Computed values

| Crystal | Symmetry | System | Functional | Remark | Result |
|---|---|---|---|---|---|
| Pt₄Hf₃S₁₄ | P-3, trigonal | - | r²SCAN+rVV10 | - | formation enthalpy -1.0 eV/atom |
| ScTiAl | P6₃/mmc, hexagonal | - | r²SCAN | - | EFG tensor eigenvalue V_zz for Sc 0.95 ×10²¹ V/m²; asymmetry parameter of the electric field gradient at Sc 0.00; magnitude of e²qQ/h at the Sc site 5.05 MHz; max. NQR freq. (Sc) 1.08 MHz; EFG tensor eigenvalue V_zz for Ti 3.11 ×10²¹ V/m²; asymmetry parameter of the electric field gradient at Ti 0.00 |
| BaLa₂WO₇ | P2₁/c, monoclinic | - | r²SCAN | - | spontaneous polarization P_s 0.0 μC/cm2 |
| BaSrMoWO₈ | I-4m2, tetragonal | - | r²SCAN-L | - | formation energy referenced to the I-4m2 phases of BaSrMo₂O₈ and BaSrW₂O₈ -1.087 meV atom⁻¹ |
| Rb₂(C₆HO₄Cl₂)₂(C₆H₂O₄Cl₂)·6H₂O | P-1, triclinic | - | r²SCAN+rVV10 shifted to the HSE06 gap | - | calculated absorption threshold measured from the band-gap energy 0.00 eV; absorption threshold for vertical transitions at α = 10 μm⁻¹ 2.04 eV; limiting efficiency of a 0.5-micrometre-thick solar cell based on the direct absorption spectrum 22.3 % |
| YAlTe₃ | Ama2, orthorhombic | - | DD-RSH-CAM with spin-orbit coupling | - | calculated DD-RSH-CAM minimum direct gap minus fundamental gap 0.02 eV |
| Ba2AuSb | Fm-3m | electrons | r²SCAN with spin–orbit coupling | The undoped crystal's own electrons and holes change the coefficient by 10 μV/K or more up to 10¹⁹ per cm³ at 900 K, and the second set's often at heavier doping and lower temperature too. Those values hang on the gap, and on giving electrons and holes the same relaxation time. r2SCAN usually makes a gap too narrow. HSE06 gives these bands a gap of 0.90 eV | S (900 K, doping 1e+18 cm⁻³) -279 uV/K; S (900 K, doping 1e+19 cm⁻³) -448 uV/K; S (900 K, doping 1e+20 cm⁻³) -269 uV/K; S (900 K, doping 1e+21 cm⁻³) -110 uV/K |
| Gd₃ScO₆ | Cmc2₁, orthorhombic | - | r²SCAN | without LO-TO splitting | highest Γ-point phonon frequency 642 cm⁻¹ |
| HfTiRu₂H₆ | Amm2, orthorhombic | - | r²SCAN | - | electronic density of states N(E_F) with SO coupling 0.27 per eV per atom; E_coh (SOC) 4.04 eV/atom |
| K₃NaCu₂P₂ | Pm, monoclinic | Cs replacing K (site 2 of 3), 1 in 12 | HSE | doubtful: it includes the strain energy of another functional's geometry | substitution energy 0.5 eV |
| LiNbO3-type magnesium metastannate | - | N replacing O | r²SCAN with HSE06 band edges | - | no-phonon line energy for hole trapping by the defect in charge state -1 2.83 eV; lattice relaxation energy for hole capture by the -1 charge state 1.05 eV; average phonon energy for hole capture in charge state -1 55 meV; lower bound on the Huang–Rhys factor S for hole capture in charge state -1 19.2; ΔE_b (classical, nonradiative hole capture, q = -1) 0.75 eV; PL band maximum ħω_max for radiative capture of a VBM hole in charge state -1 1.78 eV |
| CoGeS | P2₁/c, monoclinic | - | r²SCAN | - | elastic tensor component C44 102 GPa; elastic tensor component C55 80.7 GPa; elastic tensor component C66 115 GPa; elastic tensor component C15 28.1 GPa; elastic tensor component C25 -15.6 GPa; elastic tensor component C35 -31.4 GPa |